Simulation summary

Compound; Symmetry; Functional; Volume of the unit cell (Z = 2) [Å³]; Volume per atom [Å³]
Ti4Cr; I4/m, #87; GGA-PBEsol; 154.0; 15.40